Computed values

Within r2SCAN+rVV10, C₁₈H₂₈N₂O₉ (No. 5) is found to have a C 2p orbital occupancy per atom of 2.8, an occupied C 2p band centre relative to the VBM of -4.35 eV, a H 1s orbital occupancy per atom of 0.6, an occupied H 1s band centre relative to the VBM of -5.66 eV, an O 2p orbital occupancy per atom of 4.6 and an occupied O 2p band centre relative to the VBM of -3.29 eV.
NpU₂Cs₃Se₆ (No. 12) was studied in r2SCAN+rVV10, where its Np 5f orbital occupancy per atom equals 4.2, its EF-referenced center of mass of the occupied Np 5f partial DOS equals -1.36 eV, its Se 4p orbital occupancy per atom equals 4.7 and its EF-referenced center of mass of the occupied Se 4p partial DOS equals -3.44 eV.
Within r2SCAN+rVV10, EuTl₂Cl₈ (No. 13) is found to have a Cl 3p orbital occupancy per atom of 5.3 and an EF-referenced center of mass of the occupied Cl 3p partial DOS of -3.55 eV.
Within r2SCAN, AlFe₂La₂ (No. 65) is found to have an Al 3p orbital occupancy per atom of 2.2 and an EF-referenced center of mass of the occupied Al 3p partial DOS of -1.63 eV.